Calculated properties

Calculations on CsNaSe [P4/nmm] with derived from G0W0 with the Bethe-Salpeter equation (from r2SCAN) yield a theoretical distance of the optical gap E_opt from 3.1 eV of 0.64 eV.